Computed values

Formula & Space group & Method & Volume of the unit cell (12 atoms) [Å³] \\
\hline
LuCuSi & P63/mmc & DFT-r2SCAN & 209.8 \\